DFT results

Compound	Symmetry	Theory	Result
triclinic LiBeH3	P-1	r2SCAN	conventional cell volume (30 atoms) 243.6 Å³
orthorhombic Pb3Se2Te	Immm	PBEsol	conventional cell volume (12 atoms) 360.9 Å³
α-SnS	Pnma	PBE	conventional cell volume 205.0 Å³; number of atoms in the cell 8
cubic Na2LiSb	F-43m	MACE-MPA-0 (machine-learned potential)	conventional cell volume 369.9 Å³; number of formula units Z 4
InAl2PAs2	Imm2	PBE	conventional cell volume (12 atoms) 292.5 Å³
monoclinic InGa3N2As2	Pm	r2SCAN	conventional cell volume 143.3 Å³; number of atoms in the cell 8
hexagonal ThIr3B2	P6/mmm	r2SCAN	conventional cell volume 83.56 Å³; number of formula units Z 1; volume per atom 13.93 Å³
monoclinic HfTa3O8	C2/m	PBE	conventional cell volume (24 atoms) 293.2 Å³; volume per atom 12.22 Å³
monoclinic potassium gold(III) chloride (KAuCl4)	P21/c	PET-OMAD-S (machine-learned potential)	conventional cell volume 673.2 Å³; number of formula units Z 4
monoclinic CsAmPS4	P21/m	r2SCAN+rVV10	conventional cell volume 372.1 Å³; number of atoms in the cell 14
rhombohedral MgNbO3	R3c	r2SCAN	conventional cell volume (hexagonal axes) 332.4 Å³; number of atoms in the cell 30
Sb2Ga2NAs3	P3m1	r2SCAN	conventional cell volume 201.9 Å³; number of atoms in the cell 8
monoclinic TaNF2	P21/m	r2SCAN+rVV10	conventional cell volume 94.88 Å³; number of atoms in the cell 8
TiSi2O6	I-42d	HSE06	conventional cell volume 662.0 Å³; number of formula units Z 4; volume per atom 18.39 Å³
hexagonal BaGa5	P6/mmm	PET-OMAD-S (machine-learned potential)	conventional cell volume 130.9 Å³; number of formula units Z 1
tetragonal Pd2HgH2	I4/mmm	PBEsol	conventional cell volume 110.0 Å³; number of atoms in the cell 10